Computed values

Within r2SCAN, Ga2HfPd2 (Pmmn) is found to have an average interband dielectric loss factor ε″ over the 800–2500 nm band of 41. ordered MgGe2S1.5Se1.5 (Cm) was studied in WC, where its theoretical VBM–CBM gap equals 0.5 eV. Within r2SCAN, BEuO4Sr (Pnma) is found to have a hole effective mass along b of 3.1 m_e, a mh* (∥ a) of 21 m_e and a hole effective mass along the c axis of 24 m_e. Within HLE17, Ag3SSe3Ta (R3m) (-2.25% biaxial strain in the (0001) plane, other dimensions held) is found to have a theoretical VBM–CBM gap of 1.9 eV. AuTi on an a-Al2O3 substrate was studied in r2SCAN with HSE06 band edges (remark: a learned potential made the glass; doubtful), where its φBp equals 4.319 eV. Within r2SCAN, WMnFe (Imma) is found to have a cell volume per atom of 13 Å³ per atom. BaBiSn2Sr (Imm2) was studied in r2SCAN+rVV10, where its unscreened plasma frequency equals 2.64 eV, its vF,rms equals 5.14 ×10⁵ m/s, its figure of merit ρ0λ equals 38.3 ×10⁻¹⁶ Ω m², its smallest intraband plasma frequency equals 2.46 eV, its Drude plasma energy (maximum over directions) equals 2.88 eV and its resistivity–mean free path product along the best axis equals 33.6 ×10⁻¹⁶ Ω m². Within HSE06 + spin-orbit coupling, hole transport in Al2Ca3P4 (C2/c) is found to have a thermoelectric power (TEP) at 600 K with doping of 1e+18 per cubic centimetre of 496 μV K⁻¹, a thermoelectric power (TEP) at 600 K with doping of 1e+19 per cubic centimetre of 301 μV K⁻¹, a thermoelectric power (TEP) at 600 K with doping of 1e+20 per cubic centimetre of 131 μV K⁻¹ and a thermoelectric power (TEP) at 600 K with doping of 1e+21 per cubic centimetre of 44 μV K⁻¹. Within r2SCAN, Ag6Au5Pt (C2/m) is found to have a density of states at the Fermi level of 0.26 per eV per atom. AgSb2Sr (P4/nmm) was studied in r2SCAN+rVV10, where its spectral width of the indefinite-permittivity range equals 0.20 eV and its average interband dielectric loss factor ε″ over the 800–2500 nm band equals 22. Au8HfZn2 (C2/m) was studied in r2SCAN, where its average interband dielectric loss factor ε″ over the 800–2500 nm band equals 46. MnMoNi2 (I4/mmm) was studied in r2SCAN, where its magnetic moment equals 0.0 Bohr magnetons per atom.